Computed values

monoclinic V2O3F3 in C2 by HSE → maximum absolute local magnetic moment on V (atomic-sphere integration) 0.78 μB
monoclinic CuPd3O8 in C2/m by HSE → maximum absolute local magnetic moment on Cu (atomic-sphere integration) 0.43 μB, maximum absolute local magnetic moment on O (atomic-sphere integration) 0.30 μB
monoclinic YbCo(OH)2Cl2 in Pm by HSE → maximum absolute local magnetic moment on Co (atomic-sphere integration) 2.58 μB, maximum absolute local magnetic moment on Yb (atomic-sphere integration) 0.19 μB
hexagonal Cs3V2Cl9 in P63/mmc by HSE → maximum absolute local magnetic moment on V (atomic-sphere integration) 1.71 μB